When W(110) on ZnO(11−20) (wurtzite structure) is calculated with r2SCAN+rVV10 (remark: this method failed a lab check: a work of adhesion's change between two substrates), the interface separation energy is 2.48 J/m^2, the interfacial work of adhesion (bounded above by 2γ of the metal) is 2.48 J/m^2 and the contact angle θ is 112 degrees.
When Mn2Pd3O8 (C2/m) (at 300 K) is calculated with r2SCAN+U, the median mean free path of heat carriers is 89 nm, the v_median of heat-carrying phonons is 3.3 km s⁻¹ and the median relaxation time of heat-carrying phonons is 23 ps.
When RbEuIrH6 (F-43m) is calculated with DFT-r2SCAN, the rubidium electric field gradient (V_zz) is 0.00 ×10²¹ V/m², the europium electric field gradient (V_zz) is 0.00 ×10²¹ V/m², the iridium electric field gradient (V_zz) is 0.00 ×10²¹ V/m², the hydrogen electric field gradient (V_zz) is 1.15 ×10²¹ V/m², the quadrupole asymmetry parameter for hydrogen is 0.02 and the magnitude of C_Q(H) is 0.080 MHz.
When SrSiO₃ (No. 221) is calculated with DFT-r2SCAN, the lowest Γ-point phonon frequency excluding acoustic modes (imaginary reported as negative) is 254.8 1/cm.